First-principles data

According to HSEsol, Ta2ZnAl (space group Amm2) has a cell volume (8 atoms) of 127.9 Å³ and a volume per atom of 15.99 Å³.
At the rigid-ion Morse (force field) level, GeO₈Si₃ (space group P3, #143) shows a unit-cell volume (12 atoms) of 211.4 Å³.
According to DFT (r2SCAN), Ga₂InSc₈ (space group Immm, #71) has a cell volume V (22 atoms) of 487.5 Å³.
According to MS0, CCdN₂ (space group C2/m, #12) has a unit cell volume (Z = 2) of 107.7 Å³.
At the SevenNet-0+D3(BJ) (machine-learned potential) level, CaO₆PbSn₂ (space group P4/mmm, #123) shows a cell volume V of 134.9 Å³, a number of atoms in the cell of 10 and a volume per atom of 13.49 Å³.
At the DFT (r2SCAN) level, CuGe₈Y₄ (space group Pmm2, #25) shows a unit cell volume of 266.1 Å³ and a number of atoms in the cell of 13.
According to DFT (r2SCAN), Al₂FeRe₂Ti (space group C2/m, #12) has a volume of the unit cell (Z = 2) of 169.8 Å³ and a volume per atom of 14.15 Å³.
At the DFT (PBE) level, CGeNbSi (space group R3m, #160) shows a cell volume V (hexagonal axes, Z = 3) of 205.2 Å³.
At the DFT (PBEsol) level, Ti2Rh2SbAs (space group P-4m2) shows a unit cell volume of 105.3 Å³ and a number of formula units Z of 1.
According to r2SCANh, LiLu₅O₁₂Ti₂ (space group P1̄, #2) has a unit cell volume (Z = 3) of 683.4 Å³ and a volume per atom of 11.39 Å³.
At the DFT (r2SCAN) level, AgBiO₂ (space group C2/c, #15) shows a unit cell volume of 291.5 Å³, a number of formula units Z of 4 and a volume per atom of 18.22 Å³.
At the DFT-LDA level, GaSb (space group C2/m, #12) shows a volume of the unit cell (Z = 4) of 224.2 Å³.
According to r2SCAN+rVV10, Cl₈LiRbTl₂ (space group R32, #155) has a cell volume V (hexagonal axes) of 1007 Å³ and a number of formula units Z of 3.
According to DFT (r2SCAN), LiMgPd2Sb2 (space group I-42d) has a conventional cell volume of 484.8 Å³ and a number of atoms in the cell of 24.
At the HISS level, SrIn6Zn4 (space group P-6m2) shows a unit cell volume (Z = 1) of 254.9 Å³.
According to rigid-ion Morse (force field), SrZrO3 (space group Pnma) has a unit cell volume (20 atoms) of 280.5 Å³.